Calculated properties

We ran a fit to the RPA's screening (on r2SCAN's bands) on Sr2Mg(BO3)2 [C2/m] and found that its range-separation parameter of the model dielectric function is 1.47 Å⁻¹. When BaZnS2 [Pnma] is calculated with a fit to the RPA's screening (on r2SCAN's bands), the range-separation parameter of the model dielectric function is 1.26 Å⁻¹. We ran a fit to the RPA's screening (on r2SCAN's bands) on BaLu2O4 [Pnma] and found that its range-separation parameter of the model dielectric function is 1.44 Å⁻¹.